First-principles data

Task: estimate the r²SCAN+D3(BJ) result for AgCuScAlS4 (space group I-4, #82).
Answer: formation energy -1.17 eV/atom